First-principles data

Crystal	Space group	Theory	Cell volume V (Z = 8) [Å³]
orthorhombic MgNiSiO4	Imma	r²SCAN+U	534.8